With r2SCAN+rVV10, we obtain for ThIrBi [No. 216] a distance to the convex hull of 0.0 meV per atom, a cohesion energy of 6.34 eV atom⁻¹, a N(EF) of 0.008 per eV per atom, an unrenormalized Sommerfeld coefficient γ0 of 0.054 mJ/(mol K²), a calculated density of 13.37 g/cm^3 and a formation energy per atom including spin-orbit coupling of -0.802 eV atom⁻¹.
Calculations on FeB-type TiSi [Pnma] (+4.5% shear strain between [010] and [001]) with PBEsol+DMFT yield a linear specific heat coefficient γ of 1.344 mJ/(mol K²).
Calculations on Zr9S2 [No. 141] with DFT-r2SCAN yield a distance to the convex hull of 0.0 meV per atom, a cohesion energy of 5.88 eV atom⁻¹, a N(EF) of 0.93 per eV per atom, an unrenormalized Sommerfeld coefficient γ0 of 24.2 mJ/(mol K²) and a calculated density of 6.35 g/cm^3.
With PBEsol+DMFT, we obtain for NbTa2Mo [No. 225] a linear specific heat coefficient γ of 10.876 mJ/(mol K²).